DFT results

Bi2MnFeO6 [R3] by PBE => volume of the conventional unit cell (hexagonal axes, Z = 3) 377.4 Å³
PtPb4 [P4/nbm] by PBE => volume of the unit cell (Z = 2) 282.3 Å³
In₂Cu₂Co₂TiZr [P4̄m2] by PBEsol => unit-cell volume (8 atoms) 117.6 Å³
BaSm2PtO5 [P4/mbm] by r2SCAN => conventional cell volume 264.8 Å³, number of atoms in the cell 18
AlGaHf₂ [Amm2] by r2SCAN => unit cell volume 147.8 Å³, number of formula units Z 2
BaSrBi4O8 [Cm] by HSE06+D3 (remark: doubtful: it relaxed to a cell whose proportions differ from the given one's by over 8%) => conventional cell volume (28 atoms) 561.0 Å³, volume per atom 20.03 Å³
Ac2TlIn [Pm-3m] by r²SCAN+rVV10 => unit cell volume 547.7 Å³, number of formula units Z 4
Ga₄N₃As [P3m1] by PET-MAD-S 1.6 (machine-learned potential) => volume of the conventional unit cell 109.5 Å³, number of formula units Z 1